With PBEsol, we obtain for BaZnBO3F [P-6] (+1% biaxial strain in the (11-20) plane) a static relative permittivity of 11.5.